Calculated properties

[RPBE] tetragonal Zr4LiN5 (I4/m), (001) face, slab: large: adsorption energy of atomic fluorine at the GGA-RPBE level = -1.644 eV